CuCo7 (Fm-3m); SevenNet-0 (machine-learned potential); unit-cell volume (Z = 4) 355.7 Å³; volume per atom 11.12 Å³
HfTi14Sn4TcO40 (P-1); r2SCAN; unit-cell volume 655.8 Å³; number of atoms in the cell 60
BaKF3 (Pm-3m); r2SCAN; unit-cell volume (5 atoms) 127.3 Å³
Zr3MgLi4N6 (P3); r2SCAN; unit-cell volume (14 atoms) 154.3 Å³
GaAl5AsP5 (Pmm2); PBE; unit-cell volume 255.4 Å³; number of atoms in the cell 12; volume per atom 21.29 Å³
Ag7MgAu4Pt4 (R3m); r2SCAN; unit-cell volume (hexagonal axes, 48 atoms) 799.0 Å³
tellurium (P3121); B1WC; unit-cell volume (3 atoms) 97.80 Å³
Sr3BaF8 (R-3m); PET-MAD-S 1.6+D3(BJ) (machine-learned potential); unit-cell volume (hexagonal axes) 609.4 Å³; number of formula units Z 3; volume per atom 16.93 Å³